Simulation summary

silver(I) selenate (space group Fd-3m)
functional: r2SCAN
volume of the unit cell (56 atoms): 761.6 Å³

SnSiO<sub>4</sub> (space group P321)
functional: rigid-ion Morse (force field)
volume of the unit cell: 243.0 Å³
number of formula units Z: 2